Calculated properties

compound	space group	method	result
Ag6SbZn	#2	r2SCAN	mean Bader basin volume (Ag) 18.5 Å³; mean Bader basin volume (Zn) 15.4 Å³; mean Bader basin volume (Sb) 24.2 Å³
Cl4NpO	#87	r2SCAN+rVV10	mean Bader basin volume (Np) 15.4 Å³; mean Bader basin volume (O) 15.1 Å³; mean Bader basin volume (Cl) 31.2 Å³
Sr2PtCu3As4	P-4m2	r2SCAN	mean Bader basin volume (Sr) 17.8 Å³; mean Bader basin volume (Pt) 22.6 Å³; mean Bader basin volume (Cu) 14.3 Å³; mean Bader basin volume (As) 22.1 Å³
Co2HfTa3	#42	r2SCAN	mean Bader basin volume (Hf) 14.1 Å³; mean Bader basin volume (Ta) 16.9 Å³; mean Bader basin volume (Co) 14.9 Å³
C11H13BrO3	#5	r2SCAN+rVV10	mean Bader basin volume (C) 9.3 Å³; mean Bader basin volume (H) 6.3 Å³; mean Bader basin volume (O) 15.7 Å³; mean Bader basin volume (Br) 38.4 Å³
HfTi2NiPd3As4	Pm	r2SCAN	mean Bader basin volume (Hf) 13.3 Å³; mean Bader basin volume (Ti) 10.6 Å³; mean Bader basin volume (Ni) 12.7 Å³; mean Bader basin volume (Pd) 18.0 Å³; mean Bader basin volume (As) 20.4 Å³
Li2TlVSe4	I-42m	r2SCAN+rVV10	mean Bader basin volume (Li) 4.2 Å³; mean Bader basin volume (Tl) 29.6 Å³; mean Bader basin volume (V) 10.7 Å³; mean Bader basin volume (Se) 37.6 Å³
Fe3Ir2Rh	#65	r2SCAN	mean Bader basin volume (Fe) 9.4 Å³; mean Bader basin volume (Rh) 15.9 Å³; mean Bader basin volume (Ir) 17.9 Å³
Sc4Ni2ZnGa	R-3m	r2SCAN	mean Bader basin volume (Sc) 11.4 Å³; mean Bader basin volume (Ni) 22.5 Å³; mean Bader basin volume (Zn) 21.9 Å³; mean Bader basin volume (Ga) 23.9 Å³
Ca5SnTe6	C2/m	r2SCAN+rVV10	mean Bader basin volume (Ca) 14.8 Å³; mean Bader basin volume (Sn) 25.2 Å³; mean Bader basin volume (Te) 47.7 Å³
CuFeNi	#44	r2SCAN	mean Bader basin volume (Fe) 10.8 Å³; mean Bader basin volume (Ni) 11.7 Å³; mean Bader basin volume (Cu) 11.4 Å³
Te4V5	#12	r2SCAN	mean Bader basin volume (V) 12.7 Å³; mean Bader basin volume (Te) 33.6 Å³